1. orthorhombic TaMoRuCo5 (Amm2): r2SCAN unit cell volume 191.0 Å³, number of formula units Z 2
2. Ir$_{10}$TiTa (Pmmm): r2SCAN unit cell volume 174.6 Å³, number of formula units Z 1
3. La3PN5 (P3m1): r2SCAN+rVV10 unit cell volume (18 atoms) 276.3 Å³
4. Ni$_{5}$Ti (F$\bar{4}$3m): r2SCAN unit cell volume (24 atoms) 273.8 Å³
5. Mg3ZnS4 (Cm): PBEsol unit cell volume (16 atoms) 347.1 Å³
6. orthorhombic tridymite (SiO2) (C2221): PBE unit cell volume 377.4 Å³, number of formula units Z 8
7. BiLuSr$_{2}$O$_{6}$ (C2/m): PBEsol unit cell volume 290.2 Å³, number of formula units Z 2
8. PtMg$_{2}$ (C2/c): r2SCAN+SOC unit cell volume (12 atoms) 200.2 Å³
9. Al$_{6}$Ta$_{10}$B (P$\bar{3}$1m): r2SCAN unit cell volume (Z = 1) 276.9 Å³
10. CdGeI3 (P-31m): r2SCAN+D4 unit cell volume 382.3 Å³, number of formula units Z 2
11. MnS$_{2}$ (P6$_{3}$mc): rev-vdW-DF2 unit cell volume (Z = 2) 104.3 Å³
12. Pd$_{2}$Ni$_{3}$Ca (P6/mmm): r2SCAN unit cell volume (Z = 1) 91.50 Å³
13. KCdAs (P4/nmm): r2SCAN unit cell volume 165.5 Å³, number of formula units Z 2, volume per atom 27.58 Å³
14. SrPd8P2 (C2/m): r2SCAN unit cell volume (22 atoms) 357.9 Å³
15. NaRuPb2O6 (R3): MACE-MPA-0 (machine-learned potential) unit cell volume (hexagonal axes, 30 atoms) 435.3 Å³, volume per atom 14.51 Å³
16. Ga$_{2}$TeS$_{4}$ (I4/m): r2SCAN+rVV10 unit cell volume (14 atoms) 322.3 Å³
17. Rh$_{16}$Pa$_{6}$Si$_{7}$ (Fm$\bar{3}$m): r2SCAN unit cell volume 1851 Å³, number of atoms in the cell 116
18. Ra$_{3}$TeO$_{6}$ (P2$_{1}$/c): r2SCAN unit cell volume (Z = 4) 710.4 Å³
19. BiZnCaSb (I4/mmm): PET-MAD-S 1.6 (machine-learned potential) unit cell volume (Z = 4) 432.3 Å³
20. Ge (Pbam): r2SCAN unit cell volume (16 atoms) 380.1 Å³
21. InMoHf$_{2}$ (P4/mmm): PBEsol unit cell volume 77.73 Å³, number of atoms in the cell 4
22. ThCoAu (P63/mmc): PBEsol unit cell volume 122.1 Å³, number of formula units Z 2, volume per atom 20.36 Å³
23. Sn$_{19}$Zn$_{4}$Sr$_{3}$Ba (R3m): r2SCAN+rVV10 unit cell volume (hexagonal axes, Z = 3) 2474 Å³
24. ZrHfSr$_{2}$O$_{6}$ (I4/m): r2SCAN+D3(BJ)-ATM unit cell volume 274.2 Å³, number of atoms in the cell 20, volume per atom 13.71 Å³